DFT (r2SCAN) gives HfMoN₄Rb₂ (#82) a r2SCAN band gap without spin-orbit coupling of 2.28 eV. DFT (r2SCAN) gives SrHf7O15 (P-1) a r2SCAN band gap without spin-orbit coupling of 4.75 eV. DFT (r2SCAN) gives B₁₂H₁₂Zn (#2) a r2SCAN band gap without spin-orbit coupling of 4.75 eV. DFT (r2SCAN) predicts that Ba₂InS₅Y (#36) has a r2SCAN band gap without spin-orbit coupling of 2.16 eV. DFT (r2SCAN) predicts that AcMgO₆Re (#149) has a r2SCAN band gap without spin-orbit coupling of 2.39 eV. DFT (r2SCAN) gives BeH₄Li₂ (#121) a r2SCAN band gap without spin-orbit coupling of 4.61 eV. DFT (r2SCAN) gives GeK₂Te₄ (#14) a r2SCAN band gap without spin-orbit coupling of 1.29 eV. DFT (r2SCAN) gives As₂O₇Pb₂ (#12) a r2SCAN band gap without spin-orbit coupling of 2.77 eV. DFT (r2SCAN) gives C14H10N4O6Zn (P-1) a r2SCAN band gap without spin-orbit coupling of 2.75 eV. DFT (r2SCAN) predicts that NaO₆Rb₇Zn₂ (#2) has a r2SCAN band gap without spin-orbit coupling of 2.13 eV. DFT (r2SCAN) gives Cl₈Pb₂RbY (#10) a r2SCAN band gap without spin-orbit coupling of 3.83 eV. DFT (r2SCAN) gives HgB2F6 (C2/c) a r2SCAN band gap without spin-orbit coupling of 3.47 eV. DFT (r2SCAN) gives Na2C3O2 (C2/c) a r2SCAN band gap without spin-orbit coupling of 4.00 eV. DFT (r2SCAN) predicts that C4H4N2 (P21/c) has a r2SCAN band gap without spin-orbit coupling of 2.76 eV. DFT (r2SCAN) gives CsIO₈P₂ (#12) a r2SCAN band gap without spin-orbit coupling of 2.92 eV.